Simulation summary

With GGA-PBEsol, we obtain for CdHgSnSiBi₄ (I4̄, #82) a unit-cell volume of 565.7 Å³ and a number of formula units Z of 2.

With HSE06+D3, we obtain for AlTe (P6₃/mmc, #194) a unit-cell volume of 235.8 Å³ and a number of atoms in the cell of 8.

With HSEsol, we obtain for Sn₂Cu₃NaO₆ (C2/m, #12) a unit-cell volume (24 atoms) of 309.6 Å³.

Calculations on Pb6SiO8 (F-43m) with GGA-PBEsol yield a unit cell volume of 1182 Å³ and a number of atoms in the cell of 60.

With SevenNet-0 (machine-learned potential), we obtain for TiBaO₃ (I4/m, #87) a conventional cell volume (Z = 8) of 636.4 Å³.

With r²SCAN, we obtain for pyrite-type NiS2 (Pa-3) a volume of the unit cell of 184.7 Å³, a number of atoms in the cell of 12 and a volume per atom of 15.39 Å³.

With r²SCAN, we obtain for SnZn₂Co (P4₂/mnm, #136) a unit-cell volume of 271.5 Å³ and a number of atoms in the cell of 16.

Calculations on GaCuZr₆ (Pm3̄, #200) with SevenNet-l3i5 (machine-learned potential) yield a unit-cell volume (8 atoms) of 163.0 Å³.